First-principles data

Compound & Symmetry & Method & Remark & Result \\
\hline
TiPt$_2$Al$_5$ & I4/mmm, #139 & HSE06 & - & volume of the conventional unit cell 242.1 Å³; number of atoms in the cell 16 \\
Sn2S3Te & P-3m1 & r2SCAN+rVV10+SOC & - & unit-cell volume 308.9 Å³; number of formula units Z 2; volume per atom 25.74 Å³ \\
Sr$_2$CuInO$_3$S & P4/nmm, #129 & r2SCAN+D3(BJ)-ATM & - & volume of the conventional unit cell 256.8 Å³; number of formula units Z 2; volume per atom 16.05 Å³ \\
β-rubidium oxalate & - & HSE06 & - & cell volume V (16 atoms) 264.6 Å³ \\
LiNiZn$_2$ & Fm-3m, #225 & PW91 & - & unit-cell volume 203.1 Å³; number of formula units Z 4 \\
Sb$_4$SiTe$_7$ & P-3m1, #164 & optB86b-vdW & - & volume of the conventional unit cell (12 atoms) 373.3 Å³ \\
L12 titanium trialuminide & - & MEAM (force field) & - & unit cell volume (4 atoms) 65.65 Å³ \\
Pb3ZnS2Se2 & R3m & PBEsol & - & unit cell volume (hexagonal axes, Z = 3) 584.2 Å³ \\
FeTe2 & P-3m1 & rev-vdW-DF2 & not the ground state & cell volume 68.46 Å³; number of formula units Z 1 \\
TiSiSe & P4/nmm, #129 & LDA & - & conventional cell volume 92.22 Å³; number of formula units Z 2 \\
Mg$_{26}$SiTe$_{27}$ & R3m, #160 & r2SCAN & - & unit cell volume (hexagonal axes) 5450 Å³; number of atoms in the cell 162 \\
Nb$_2$CB & R-3m, #166 & r2SCAN & - & unit cell volume (hexagonal axes, 12 atoms) 140.8 Å³; volume per atom 11.73 Å³ \\